compound & space group & system & theory & remark & result & measured \\
\hline
La$_{8}$CoGa$_{3}$ & P6$_{3}$mc & - & r2SCAN meta-GGA & - & electrons per atom (filled shells, La 5d) 2.2; band centre from the Fermi level (filled shells, La 5d) -1.51 eV; electrons per atom (filled shells, La 4f) 0.2; band centre from the Fermi level (filled shells, La 4f) -1.12 eV; electrons per atom (filled shells, Co 3d) 7.8; band centre from the Fermi level (filled shells, Co 3d) -1.81 eV & - \\
Ti$_{6}$Sn$_{7}$O$_{26}$ & C2/c & (100) slab & r2SCAN meta-GGA & - & surface ionization energy 8.04 eV & - \\
Au2(SeO3)2(SeO4) & Cmc21 & - & r2SCAN+rVV10 & - & electron mass within layers 0.39 m_e; electron density of states mass 0.83 m_e; effective density of conduction states at 300 K 1.9e+19 per cm³; distance to the next conduction band 0.21 eV; hole mass 3.3 m_e; hole mass within layers 2.3 m_e & - \\
AlSe & C2/m & - & HSE06+D3(BJ) & doubtful: it includes the strain energy of another functional's geometry & energy relative to the R3m structure 65.69 meV/atom & - \\
CoPt$_{3}$ & C2/m & (001)-plane biaxial strain: +3.6%, cell clamped out of plane & DFT-LDA & - & density of states within about 0.2 eV of the Fermi level 1.384 states/eV per atom; mean Fermi velocity 2.930 10⁵ m/s; spin polarisation near the Fermi level -35.43 %; largest spin moment on one atom 2.030 μB & unstrained CoPt3 (Cu3Au type, Pm-3m): ordered moment = 1.64 μB (for Co, atomically ordered) \\
α-FeP$_{4}$ & - & - & revPBE+D3 & - & energy of formation -0.52 eV per atom & - \\
Cu$_{3}$VTe$_{3}$Se & R3m & (10$\bar{1}$1) slab & HSE06, as a correction to r2SCAN+rVV10 & - & surface ionisation energy by HSE06 4.49 eV; surface electron affinity by HSE06 3.43 eV & - \\
ordered Hg$_{0.5}$Cd$_{0.5}$Te & Pnma & - & HSE06+D3 & - & volume 31.9 Å³ per atom & - \\
La$_{4}$Zn$_{2}$O & I4/mmm & - & HSE12s & - & computed band gap 0.00 eV & - \\
calcite-type AlBO$_{3}$ & - & - & r2SCAN meta-GGA & - & vibrational free energy (50 K) 115 meV/atom; vibrational free energy (100 K) 114 meV/atom; vibrational free energy (200 K) 112 meV/atom; vibrational free energy (298 K) 105 meV/atom; vibrational free energy (600 K) 56 meV/atom; vibrational free energy (1000 K) -56 meV/atom & - \\
FeTi$_{2}$O$_{2}$(PO$_{4}$)$_{2}$ & P2$_{1}$/c & at 600 kelvin & r2SCAN+U & - & cubic forces at classical thermal displacements percent of harmonic 19; four phonon percent of heat carrying phonons scattering 18; tunnelling percent of conductivity 40 & - \\
ZnC$_{4}$N$_{2}$S$_{4}$O$_{8}$F$_{12}$ & P2$_{1}$/c & - & r2SCAN+rVV10 & - & bulk over shear modulus 1.46; longitudinal sound speed 3.32 km/s; transverse sound speed 1.99 km/s; mean sound speed 2.20 km/s; Debye temperature 283 K; minimum lattice thermal conductivity 0.76 W/(m K) & - \\
SiO2 & P21/c & -2.4% biaxial strain in the (001) plane & DFT (PBEsol) & - & lowest optical phonon at the zone centre (negative if imaginary) 25.38 cm⁻¹; mean electronic relative permittivity 2.317; long-wavelength refractive index (mean over directions) 1.522 & unstrained SiO2 (amorphous, vitreous silica): refractive index = 1.45; unstrained SiO2 (α-quartz, P3121): electronic permittivity = 2.4 \\
ScTaRu & Cmcm & - & r2SCAN meta-GGA & - & nearest neighbours (Ta–Ru) 2.62 Å; nearest neighbours (Sc–Ru) 2.81 Å & - \\
zinc-blende AlAs & - & shear strain of +3.6% between the [001] and [110] directions & WC & - & computed band gap 1.15 eV & unstrained AlAs (F-43m): band gap = 2.16 eV (298 K) \\
FeAlTeO$_{6}$ & P$\bar{3}$1c & - & r2SCAN+U & - & bulk modulus 192 GPa & - \\
RhPdIn$_{2}$ & P4/mmm & initial space group P4/mmm, form 2 & HSE06 hybrid DFT & - & transverse speed of sound in a polycrystal 1.991 km/s; elastic Debye temperature 260.2 K & - \\
Sr$_{2}$Cu$_{3}$O$_{5}$ & Cmmm & copper 2p3/2 core state & HSE06 hybrid DFT & - & binding energy from the valence band top 929.75 eV & - \\
Sr$_{2}$MgGe$_{2}$O$_{7}$ & P$\bar{4}$2$_{1}$m & n-type conduction & HSE06+SOC & - & Seebeck coefficient at 900 K (doping 1e+18 per cm³) -526 μV/K; Seebeck coefficient at 900 K (doping 1e+19 per cm³) -330 μV/K; Seebeck coefficient at 900 K (doping 1e+20 per cm³) -150 μV/K & - \\
GdRh2 & Fd-3m & (100) surface, ending in 2 Rh over Gd & r2SCAN meta-GGA & - & work function 4.24 eV & - \\
BaSr$_{2}$Au$_{6}$ & P6/mmm & (10$\bar{1}$0) slab, 7.1 Å thick & DFT (PBEsol) & - & surface energy 0.85 J/m² & - \\
SrLa$_{2}$Se$_{3}$ & P$\bar{3}$m1 & - & DFT (PBEsol) & - & resistivity at 300 K 36.4 μΩ cm & - \\
LaMg$_{2}$NbN$_{4}$ & Pmn2$_{1}$ & lanthanum-on-magnesium antisite defect (La$_{\mathrm{Mg}}$), growth conditions giving the lowest defect formation energy & r2SCAN with HSE06 band edges & further charges may be stable & formation energy with Fermi level in mid gap 0.15 eV & - \\
In$_{2}$S$_{2}$Se & C2/c & (001) slab, 14.9 Å thick & HSE06 hybrid DFT & - & surface electron affinity 5.42 eV & - \\